With r2SCAN+rVV10, we obtain for AgSn2SeS3 (R-3m, No. 166) a total DOS at the Fermi energy calculated with SOC of 0.43 per eV per atom.